Calculated properties

According to PBE+U, CrHfF$_7$ [P2$_1$] has a unit cell volume of 266.4 Å³ and a number of atoms in the cell of 18.
According to PBEsol, Fe2Co5PtNi4 [P-1] has a cell volume (12 atoms) of 131.9 Å³.